hafnium digermanide (HfGe2) (Fddd) by r²SCAN → unit-cell volume (24 atoms) 422.0 Å³, volume per atom 17.58 Å³
HfZr2Ga3Al6 (Fmmm) by HISS → volume of the unit cell 827.8 Å³, number of formula units Z 4